First-principles data

[HSE06] Pb2MnWO6 in Fm-3m: high-frequency relative permittivity = 5.92, refractive index = 2.43, birefringence = 0.000, below-bandgap Fresnel reflectance = 0.174, electronic contribution to the polarizability = 19.7 Å³ per formula unit
[r2SCAN and r2SCAN+rVV10] Ba3NbAs3O in Pnma: high-frequency relative permittivity = 7.01, lattice contribution to the static dielectric constant = 6.72, refractive index = 2.65, birefringence = 0.365, below-bandgap Fresnel reflectance = 0.204, electronic contribution to the polarizability = 40.3 Å³ per formula unit
[r2SCAN+U and HSE06] CuFe2F8·2H2O in C2/c: high-frequency relative permittivity = 2.39, lattice contribution to the static dielectric constant = 5.13, refractive index = 1.55, birefringence = 0.020, below-bandgap Fresnel reflectance = 0.046, electronic contribution to the polarizability = 13.9 Å³ per formula unit
[HSE06] O24VZr11 in P1, #1: high-frequency relative permittivity = 4.60, refractive index = 2.14, birefringence = 0.063, below-bandgap Fresnel reflectance = 0.132, electronic contribution to the polarizability = 54.9 Å³ per formula unit